| formula | space group | experiment | method | isochoric heat capacity (50 K) [J/(mol K)] | isochoric heat capacity (100 K) [J/(mol K)] | isochoric heat capacity (200 K) [J/(mol K)] | isochoric heat capacity (298 K) [J/(mol K)] | isochoric heat capacity (600 K) [J/(mol K)] | isochoric heat capacity (1000 K) [J/(mol K)] |
|---|---|---|---|---|---|---|---|---|---|
| Sb3AsS6 | P21/m | - | r2SCAN+rVV10 | 83 | 157 | 216 | 233 | 245 | 248 |
| TiS | P63/mmc | heat capacity = 11.495 cal/(mol K) (298 K) | r2SCAN meta-GGA | 4.6 | 19.2 | 37.2 | 43.4 | 48.2 | 49.2 |
| hexagonal Ni3N | - | - | r2SCAN meta-GGA | 14.8 | 43.6 | 71.2 | 83.2 | 94.8 | 98.0 |
| Ca2NCl | R-3m | - | r2SCAN meta-GGA | 14.0 | 46.0 | 77.2 | 88.0 | 96.8 | 98.8 |
| Ac2Zr2O7 | Fd-3m | - | r2SCAN meta-GGA | 44 | 104 | 187 | 224 | 260 | 268 |
| Cu2Sb | P4/nmm | heat capacity = 18.35 cal/(mol K) | r2SCAN meta-GGA | 31.5 | 57.0 | 69.6 | 72.3 | 74.1 | 74.7 |
| BeGeSb2 | I-42d | - | r2SCAN+rVV10 | 29.6 | 54.4 | 78.0 | 87.6 | 96.4 | 98.4 |
| β-Ge3N4 | P63/m | - | r2SCAN meta-GGA | 11.2 | 42.0 | 86.1 | 114.1 | 152.6 | 165.9 |
| Sm3NiGaS7 | P63 | - | r2SCAN meta-GGA | 74 | 167 | 250 | 275 | 293 | 296 |
| WO(PO4) | P212121 | - | r2SCAN+U | 18.2 | 46.9 | 89.6 | 114.8 | 151.2 | 165.2 |
| FeZr6Cl14 | Cmce | - | r2SCAN+rVV10 | 132 | 298 | 441 | 483 | 512 | 521 |
| CdMn3Br8 | R-3m | - | r2SCAN+U+rVV10 | 138 | 234 | 280 | 290 | 298 | 299 |
| CuZnW2O8 | P1 | - | r2SCAN meta-GGA | 36 | 94 | 176 | 222 | 274 | 289 |
| GaAsO4 | I41md | GaAsO4 (P3121): heat capacity = 118.26 J/(mol K) (298 K) | r2SCAN meta-GGA | 7.8 | 33.0 | 76.8 | 103.8 | 135.0 | 144.0 |
| SnSiO3 | R-3 | - | r2SCAN+rVV10 | 11.5 | 29.0 | 60.5 | 83.0 | 110.5 | 119.5 |
| NiInTeO6 | P42nm | - | r2SCAN+U | 21.6 | 64.8 | 130.5 | 167.4 | 207.0 | 217.8 |